## CdZnSSe (R3m, rhombohedral)
DFT (PBE) results
volume of the unit cell (hexagonal axes): 297.3 Å³
number of atoms in the cell: 12

## Cs3SrMn2F9 (P-3m1, trigonal)
r²SCAN+U results
cell volume (15 atoms): 266.7 Å³